Simulation summary

r²SCAN predicts that SrMgZn2O4 [Pmn21] has a conventional cell volume (16 atoms) of 218.1 Å³.